DFT results

La3Tl2Al (space group C2/m); DFT-PBEsol (remark: doubtful: it relaxed to a cell whose proportions differ from the given one's by over 8%); unit cell volume 348.3 Å³; number of atoms in the cell 12; volume per atom 29.03 Å³
zirconium carbosulfide MAX phase (space group P6_3/mmc); DFT-PBE; volume of the conventional unit cell (Z = 2) 123.9 Å³
Zn5MgSe2Te4 (space group P3m1); DFT-PBEsol; volume of the unit cell (12 atoms) 322.5 Å³
LaTlO3 (space group P2_1/m); DFT (r2SCAN); unit cell volume 183.8 Å³; number of atoms in the cell 10
orthorhombic manganese phosphide; DFT (r2SCAN); cell volume V (Z = 4) 98.72 Å³
TaSi3CGe3 (space group P3m1); SCAN+rVV10; unit cell volume (Z = 1) 147.1 Å³
Be2Ni3Fe (space group P4/mmm); DFT (r2SCAN); unit-cell volume (Z = 1) 57.12 Å³
FeTaB (space group P-62m); DFT (r2SCAN); unit cell volume 98.73 Å³; number of atoms in the cell 9
tantalum nitride (space group P6_3/mmc); r2SCAN-L; unit cell volume (8 atoms) 86.78 Å³; volume per atom 10.85 Å³
RaNb2O6 (space group Fd-3m); DFT (r2SCAN); conventional cell volume 1112 Å³; number of atoms in the cell 72; volume per atom 15.45 Å³
NiPtFe2Mn2 (space group Amm2); MACE-MPA-0 (machine-learned potential); unit cell volume (Z = 2) 152.0 Å³
GaPdLi2 (space group F-43m); DFT-PBEsol; unit cell volume 217.4 Å³; number of atoms in the cell 16